Simulation summary

Crystal; Symmetry; System; Theory; Remark; Result; experimental value
(130)-oriented magnesium ferrite surface; Cmcm; top layer O, then Mg; r²SCAN+U; -; μ_loc (topmost Fe atoms) 3.85 μ_B; -
rubidium tungstate; C2/m; substitutional barium impurity at the rubidium site, site 4i at 0.01 0 0.24; r²SCAN with HSE06 band edges; further charges may be stable; "E(0/+) - E_VBM 4.46 eV; E_CBM - E(0/+) 1.71 eV"; -
Cs2TeSe4; C2/m; -; r²SCAN+rVV10 shifted to the HSE06 gap; -; "589 nm refractive index along an indicatrix axis inclined at 38° to a 2.82; nb(589 nm) 3.67; refractive index (589 nm, 12° from c) 3.66"; -
BaCaNi3; P3m1; -; r²SCAN+rVV10; -; "layer thickness z_max − z_min from atomic coordinates 4.62 Å; single-layer strain on separation from the parent crystal 0.2 %; stacking period per layer in the parent crystal 8.59 Å; closest atomic contact between neighboring layers 4.53 Å"; -
La5Ga4; C2/m; -; DFT (r2SCAN); -; "width of the energy range where the principal components of Re ε differ in sign 0.00 eV; absorptive part ε2 of the interband dielectric function averaged from 800 to 2500 nm 41"; -
FeGa3La4O12; P-1; -; r²SCAN+U; -; "modulus of rigidity 72.3 GPa; Young's modulus E 192 GPa; transverse contraction ratio 0.33; density ρ 7.06 g/cm³; bulk modulus 184 GPa; universal anisotropic index 1.1"; -
Ca2Ga3Ir; P63/mmc; -; DFT (r2SCAN); -; E_f -0.7 eV/atom; -
Au3Ba6Cu; P21/m; -; DFT (r2SCAN); -; "mean Bader charge on barium atoms 0.95 e; mean Bader charge on copper atoms -1.16 e; mean Bader charge on gold atoms -1.51 e"; -
Cr4VW5; P4/mmm; -; DFT (r2SCAN); -; "real part of the dielectric constant at a wavelength of 633 nm 5.5; optical dielectric constant (imaginary part, 633 nm) 29"; -
Ti2Mo2S7Te; P3m1; neutral Mo-on-Ti antisite (6-fold site), 36-atom cell; rVV10; doubtful: the cell isn't fully relaxed; "DOS within ~0.4 eV of EF 0.413 states/eV per atom; near-EF spin polarization 11.96 %; cell spin magnetic moment 2.125 μ_B; maximum local spin moment 0.307 μ_B"; -
Cu4Ga3MgY2; P-4m2; -; DFT (r2SCAN); -; "Y-site Vzz 3.67 ×10²¹ V/m²; EFG asymmetry parameter η at the Y site 0.65; Mg-site Vzz -0.34 ×10²¹ V/m²; EFG asymmetry parameter η at the Mg site 0.00; absolute value of eQV_zz/h at the magnesium nucleus 1.62 MHz; highest-frequency Mg NQR line 0.485 MHz"; -
PRuSc; P-62m; -; DFT (r2SCAN); -; bulk modulus 186 GPa; -
Cs2F6MnNa; I4/mmm; -; r²SCAN+U; -; mean Mn spin moment together with the spin it induces in its surroundings 4 μ_B; -
AgIn7Mg4; C2/m; -; DFT (r2SCAN); -; "smallest indium–indium separation d_min 3.11 Å; minimum Mg–Ag interatomic distance 3.11 Å; minimum Mg–In interatomic distance 3.11 Å"; -
tetragonal Sn(110) grown on tetragonal AgInSe2(110); -; -; r²SCAN+rVV10; this method failed a lab check: work of separation; work of separation (WoS) 0.71 J m⁻²; -
(110)-oriented LiMg6O8Sc surface; Fm-3m; -; DFT (r2SCAN); -; surface energy per unit area 2.6 J m⁻²; -
Al2AsBi; I-42d; -; r²SCAN+rVV10; -; "percent a-axis strain at 1% volumetric strain 0.34; axial strain εc (%) at a volume strain of 1% 0.33"; -
AcKS4Sr2; P2/m; -; r²SCAN+rVV10; -; E_f -2.3 eV/atom; -
Ag3Ca4Ge; R-3m; -1.6% uniaxial strain along [11-20]; DFT (PBEsol); -; "DOS within ~0.2 eV of EF 0.423 states/eV per atom; strain energy per atom 1.331 meV per atom; tension-positive uniaxial stress -1.090 GPa"; -
P2Sr; P21/c; at 300 K; DFT (r2SCAN); -; "size of cubic forces relative to harmonic forces in per cent for classical thermal motion 21; Γ_4ph as a percentage of Γ_total for heat-carrying phonons 5; coherences' conductivity κC as a percentage of total lattice thermal conductivity 11"; -
AlB8Hf2Ta; P6/mmm; -; AM05; -; mean atomic volume 9 Å^3/atom; -
CaMg3O4; Cmmm; at 300 K; DFT (r2SCAN); -; "lattice thermal conductivity κL 14 W/(m K); κL (isotopically pure) 15 W/(m K); κL at 100 nm grain size 10 W/(m K); lattice thermal diffusivity (D_lat) 4.7 mm²/s; CV/V 3.08 MJ/(m³ K); heat-capacity-weighted mean anharmonic linewidth relative to frequency (%) 1.9"; -
CuIn5S8; C2; -; DFT (r2SCAN); -; "rate of change of the band gap with pressure 34.6 meV/GPa; calculated V(dE_g/dV) -1.23 eV; calculated direct-gap volume deformation potential aV -1.19 eV; bulk modulus 35.4 GPa"; CuIn5S8 (spinel, Fd-3m): pressure slope of the gap 61 meV/GPa (298 K, indirect gap, optical absorption)
Ag2ZnGeS3Se; Cm; -; PET-OMat-S+D3(BJ) (machine-learned potential); -; wavenumber of the lowest-lying optical phonon at the Brillouin zone centre (negative if imaginary) 41.76 1/cm; -